Calculated properties

We ran r2SCAN meta-GGA on TiVGeN (P-3m1) (remark: With all its spins parallel, the crystal lies 9.7 meV per spin above this order in r2SCAN, which is far less than in the model. So its spins don't follow the model, and none of these values can be relied on) and found that its mean spins with what they induce (V) is 0.94 μB.
When Gd2Ir2Be (Immm, no. 71) is calculated with r2SCAN meta-GGA, the reflectance (450 nm) is 46 %, the reflectance (550 nm) is 47 %, the reflectance (633 nm) is 46 % and the reflectance (650 nm) is 46 %.
When MnScSe3 (R-3) is calculated with r2SCAN meta-GGA, the quadrupole coupling size (Sc) is 0.538 MHz, the highest NQR line (Sc) is 0.115 MHz, the field gradient Vzz (Se) is -13.4 ×10²¹ V/m² and the field gradient's asymmetry (Se) is 0.61.
When CuMnF6 (R-3) is calculated with r²SCAN+U, the formation energy is -2.27 eV/atom.
When Mn3Pt12Al (P4/mmm, no. 123) is calculated with r2SCAN meta-GGA, the volume is 14.9 Å³/atom.
We ran HSE06 hybrid DFT on CuGaSnSeS3 (Pc) and found that its net magnetic moment is 0.00 μB/atom.
When Ni2AuAl (P4/mmm, no. 123) (on the lattice of Ni2AuGa) is calculated with DFT-LDA, the net magnetic moment is 0.00 μB/atom.
When Ca2Ru2O7 (Ima2, no. 46) is calculated with r2SCAN meta-GGA, the formation energy is -1.98 eV/atom.
We ran r²SCAN+U on Co2PaUO8 (I-4m2, no. 119) and found that its site moments (Pa) is 0.08 μB and its site moments (U) is -0.13 μB.
When Ba2Mg(BO3)2 (R-3m) is calculated with r2SCAN meta-GGA, the field gradient Vzz (Ba) is 18.4 ×10²¹ V/m², the field gradient's asymmetry (Ba) is 0.00, the quadrupole coupling size (Ba) is 105 MHz, the highest NQR line (Ba) is 52.4 MHz, the field gradient Vzz (Mg) is 0.24 ×10²¹ V/m² and the field gradient's asymmetry (Mg) is 0.00.
We ran r2SCAN meta-GGA on LiCaSnN (I4mm, no. 107) and found that its interband ε2 (0.5 eV) is 17, its interband ε2 (0.75 eV) is 14, its interband ε2 (1 eV) is 11, its interband ε2 (1.25 eV) is 5.2, its interband ε2 (1.5 eV) is 3.2 and its interband ε2 (2 eV) is 2.5.
We ran r2SCAN meta-GGA on Y3AgN (Imma, no. 74) and found that its plasma frequency is 2.46 eV, its rms Fermi velocity is 2.52 ×10⁵ m/s, its resistivity times mean free path is 22.5 ×10⁻¹⁶ Ω m², its lowest plasma frequency is 2.21 eV, its highest plasma frequency is 2.61 eV and its resistivity times mean free path along best axis is 19.3 ×10⁻¹⁶ Ω m².
When Li2CaPuO6 (R-3, no. 148) is calculated with HSE06 hybrid DFT, the computed least direct gap is 2.45 eV, the computed band gap with spin-orbit coupling is 2.04 eV and the computed least direct gap with spin-orbit coupling is 2.09 eV.
When Hg4Zn2S3Se3 (P3m1, no. 156) is calculated with BEEF-vdW, the lowest optical phonon at the zone centre (negative if imaginary) is 14.39 cm⁻¹.
When Ni6Ge2Si (P-62m, no. 189) is calculated with r2SCAN meta-GGA, the states at the Fermi level per eV per atom of its element (Ni 3d) is 0.25, the states at the Fermi level per eV per atom of its element (Ge 4s) is 0.039, the states at the Fermi level per eV per atom of its element (Ge 4p) is 0.19 and the states at the Fermi level per eV per atom of its element (Si 3p) is 0.17.
We ran r²SCAN+rVV10 on PtSe2 on MoSi2N4 and found that its binding energy is 16.7 meV/Å², its spacing is 3.42 Å and its interface dipole is 0.160 eV.
When VGa (Cmcm, no. 63) is calculated with HSE12, the lowest optical phonon at the zone centre (negative if imaginary) is -100.5 cm⁻¹.
We ran r2SCAN meta-GGA on Mg4Sb2N (I4/mmm, no. 139) and found that its density is 4.362 g/cm³, its mean distance to the nearest neighbour is 2.369 Å, its lattice constant a is 4.304 Å, its lattice constant c is 14.58 Å and its mean distance from the Sb site to its 9 nearest neighbours is 3.053 Å.
When N on O's site in TbBi2O4Br (P4/mmm) is calculated with HSE06 hybrid DFT (remark: 4f levels left out), the transition level above valence band (+3/+2) is 0.96 eV and the transition level below conduction band (+3/+2) is 1.31 eV.
When Mn2(CO3)3 (P1, no. 1) is calculated with r²SCAN+U, the bulk over shear modulus is 1.87, the longitudinal sound speed is 4.64 km/s, the transverse sound speed is 2.59 km/s, the mean sound speed is 2.88 km/s, the Debye temperature is 366 K and the minimum lattice thermal conductivity is 0.99 W/(m K).
We ran r²SCAN+rVV10 on K3Nb2S11 (C2/c, no. 15) and found that its electron mass (at 17° from c) is 5.0 m_e, its electron mass (along b) is 5.5 m_e and its electron mass (at 17° from the normal to the bc plane) is 10 m_e.
We ran r2SCAN meta-GGA on Fe3Zn (Fm-3m, no. 225) and found that its formation energy is 0.04 eV/atom.
We ran r2SCAN meta-GGA on CuPtSbO6 (P-31c, no. 163) and found that its magnetisation is 0.24 T and its spin polarisation at Fermi level is -94 %.
We ran r2SCAN meta-GGA on RbDy(SO4)2 (Pnna, no. 52) (at 600 K) and found that its cubic forces at classical thermal displacements percent of harmonic is 19, its four phonon percent of heat carrying phonons scattering is 18 and its tunnelling percent of conductivity is 34.